Simulation summary

Crystal, Space group, Case, Theory, Result
orthorhombic WPt2, Immm, -, DFT (r2SCAN), centroid of the W-projected phonon DOS 132 cm-1; centroid of the Pt-projected phonon DOS 134 cm-1
monoclinic LaY7O12, C2/c, -, DFT (r2SCAN), ΔH_f -3.83 eV atom⁻¹
InAlSe3, -, "As substituting for Se (next to 3 Al) in a sheet, 8.33% As", HSEsol, calculated E_gap (HOMO-LUMO) 0.000 eV
orthorhombic LaRh2Sn, Pmmn, -, DFT (r2SCAN), number of electrons in occupied 5d states per La atom 1.9; E_F-referenced center of mass of the occupied La 5d partial DOS -2.41 eV; number of electrons in occupied 4f states per La atom 0.2; E_F-referenced center of mass of the occupied La 4f partial DOS -1.66 eV; number of electrons in occupied 4d states per Rh atom 8.5; E_F-referenced center of mass of the occupied Rh 4d partial DOS -2.07 eV